formula, symmetry, functional, remark, result
AlBP2, P-4m2, PBEsol, -, volume of the conventional unit cell 125.5 Å³; number of formula units Z 2
rhombohedral GaAlPSb, R3m, PET-OMAD-S+D3(BJ) (machine-learned potential), -, volume of the conventional unit cell (hexagonal axes) 280.9 Å³; number of formula units Z 3; volume per atom 23.41 Å³
Ba8N4BrClI2, P2/m, PBEsol, doubtful: it relaxed to a cell whose proportions differ from the given one's by over 8%, volume of the conventional unit cell (16 atoms) 463.4 Å³; volume per atom 28.96 Å³
trigonal dizirconium carbide, P-31m, r²SCAN+D3(BJ), -, volume of the conventional unit cell (9 atoms) 151.4 Å³
YNbGe, I4/mmm, BEEF-vdW, -, volume of the conventional unit cell 254.5 Å³; number of atoms in the cell 12
hexagonal NaPrPb6, P63/mmc, r2SCAN, -, volume of the conventional unit cell 475.0 Å³; number of formula units Z 2; volume per atom 29.69 Å³
trigonal Ti2CN, P3m1, r2SCAN, -, volume of the conventional unit cell (Z = 3) 117.6 Å³
monoclinic Na3MoF7, Cm, r²SCAN+U, -, volume of the conventional unit cell 292.2 Å³; number of atoms in the cell 22; volume per atom 13.28 Å³
Mg4CuAg3Sb4, P-43m, LDA, -, volume of the conventional unit cell 252.4 Å³; number of atoms in the cell 12
tetragonal MoCoFe2, P4/mmm, PBEsol, -, volume of the conventional unit cell (4 atoms) 45.08 Å³; volume per atom 11.27 Å³
AlSb, P42/mnm, r2SCAN, -, volume of the conventional unit cell (8 atoms) 247.8 Å³
orthorhombic KGaOTe, Pmm2, PBEsol, -, volume of the conventional unit cell 101.1 Å³; number of formula units Z 1; volume per atom 25.29 Å³